- HCrSe₂ (Cmcm): GGA-PBEsol cell volume 290.2 Å³, number of formula units Z 4, volume per atom 18.14 Å³
- Ti₄Hg₂Mg₆O₇ (P3̄m1): r2SCAN meta-GGA cell volume (19 atoms) 225.0 Å³